DFT results

SnZnCu2Te2Se2 (P1, triclinic)
functional: r²SCAN+rVV10
conventional cell volume: 203.0 Å³
number of formula units Z: 1

Zn2TiMg (Fm-3m, cubic)
functional: PBEsol
volume of the unit cell: 249.8 Å³
number of formula units Z: 4